Computed values

HSE06 run on orthorhombic Cs2CuI3Br (space group Immm, no. 71) finished: sizes of the largest moments within atomic spheres (Cu) = 0.45 μB, sizes of the largest moments within atomic spheres (I) = 0.10 μB
r²SCAN with spin–orbit coupling run on monoclinic Co2Pd3Pt (space group C2/m, no. 12) finished: orbital moments (spins along b, Pt) = 0.125 μB
r²SCAN run on cubic VRhGa2 (space group Fm-3m, no. 225) finished: electrons per atom (filled shells, V 3d) = 4.0, band centre from the Fermi level (filled shells, V 3d) = -1.46 eV, electrons per atom (filled shells, Rh 4d) = 8.4, band centre from the Fermi level (filled shells, Rh 4d) = -2.77 eV, electrons per atom (filled shells, Ga 4s) = 1.1, band centre from the Fermi level (filled shells, Ga 4s) = -7.39 eV
r²SCAN run on rhombohedral Ta2Cr3Co (space group R-3m, no. 166) finished: magnetisation = 0.49 T, spin polarisation at Fermi level = -9 %
r²SCAN+rVV10 run on triclinic C15H10N2S (space group P-1, no. 2) finished: energy of formation = 0.06 eV/atom
r²SCAN+rVV10 run on triclinic C14H15FO3S (space group P-1, no. 2) finished: energy above hull = 172 meV/atom, cohesive energy = 4.87 eV/atom, density = 1.43 g/cm³
r²SCAN run on orthorhombic DyPd2Ga (space group Pnma, no. 62) finished: elastic constant (C11) = 137 GPa, elastic constant (C12) = 117 GPa, elastic constant (C13) = 96.6 GPa, elastic constant (C22) = 199 GPa, elastic constant (C23) = 88.4 GPa, elastic constant (C33) = 158 GPa
r²SCAN run on trigonal Hf2Ni4ZnGa (space group P-3m1, no. 164) finished: volume = 14.1 Å³/atom